Simulation summary

Crystal; Symmetry; Case; Method; Remark; Result
LuPtSn; P-62m; -; DFT-r2SCAN; -; states at Fermi level with spin-orbit coupling 0.28 per eV per atom
In2TeS2; I41md; -; r²SCAN+rVV10; -; "hole mass (in the ab plane) 3.5 m_e; hole mass (along c) 4.3 m_e"
Pd2PtAs; Cmcm; -; DFT-r2SCAN; -; bulk modulus 175 GPa
Au4AgBi; C2/m; -; MS1; doubtful: it includes the strain energy of another functional's geometry; formation energy 0.04 eV/atom
Ag6ScF12; R-3; -; DFT-HSE06; -; calculated least direct gap 0.22 eV
Sc3GaO6; Ia-3; -; r²SCAN+rVV10; -; bulk modulus 190 GPa
CaNiPtO4; Imma; -; r²SCAN+U; -; "field gradient Vzz (Ca) -1.64 ×10²¹ V/m²; field gradient's asymmetry (Ca) 0.59; quadrupole coupling size (Ca) 1.62 MHz; highest NQR line (Ca) 0.334 MHz; field gradient Vzz (Ni) 6.48 ×10²¹ V/m²; field gradient's asymmetry (Ni) 0.14"
SrMnNiP2; I-4m2; -; DFT-r2SCAN; -; "unscreened plasma energy of free electrons 3.43 eV; least unscreened plasma energy over polarisations 2.86 eV; lowest plasmon 16.00 eV; sunlight absorbed by an opaque piece 57 %; daylight through a 10 nm film 40 %; width of hyperbolic range 0.00 eV"
ZrNbFe4Sn2; P4/mmm; (103) facet; r²SCAN+rVV10; -; surface energy 2.04 J/m2
amorphous 78.6In2O3–10.7SiO2–10.7ZnO (mol%); -; -; r²SCAN+rVV10; a learned potential made the glass; density 6.58 g/cm³
YAg5Cl8; I-4; -; DFT-r2SCAN; -; "mean Bader charge (Ag) 0.63 e; mean Bader charge (Y) 2.20 e; mean Bader charge (Cl) -0.67 e"
Ba2GeS5; Cm; -; r²SCAN and r²SCAN+rVV10; signs depend on the cell's orientation; "Pockels coefficient (r31) 0.47 pm/V; Pockels coefficient (r42) 0.43 pm/V; Pockels coefficient (r51) 0.10 pm/V; Pockels coefficient (r53) -0.09 pm/V"
KGdHgTe3; Cmcm; -; r²SCAN+rVV10 shifted to the HSE06 gap; -; "calculated onset above band gap 0.21 eV; onset of direct absorption at 10 per μm 2.49 eV; direct absorption at 589 nm 4.5 per μm; efficiency of an ideal solar cell 0.5 μm thick by direct absorption 24.4 %"
Ti4CoAl3; Cm; -; rev-vdW-DF2; doubtful: it includes the strain energy of another functional's geometry; formation energy -0.26 eV/atom
CaCu2O4; I41/a; Cl at the O position (Cl_O), in equilibrium with the phases into which the crystal would decompose; r²SCAN with HSE06 band edges; further charges may be stable; formation energy with Fermi level in mid gap 1.82 eV
a-Hf0.91Zr0.09O1.797N0.135; -; -; r²SCAN+rVV10; a learned potential made the glass; "electronic dielectric constant 4.65; static dielectric constant 22.8"